Simulation summary

At the r²SCAN+rVV10 level, tetragonal ZnF2 (100) with a rhombohedral ZnSnO3 (11-20) overlayer shows an ideal work of separation (W_sep) of 2.26 J m⁻², a minimum interfacial distance of 1.90 Å and an interface dipole potential step ΔV of -0.62 eV.